Calculated properties

In₃GaP₄ (Amm2, No. 38) was studied in DFT (r2SCAN), where its volume equals 25.6 Å3/atom.